Computed values

LiPtGe (P63/mmc) | DFT-r2SCAN | energy width of the hyperbolic regime 0.00 eV | chroma in the L*a*b* color space 20 | lightness index L* 90 | a* -3 | color coordinate b* 20 | smallest eigenvalue of the plasma frequency tensor 7.09 eV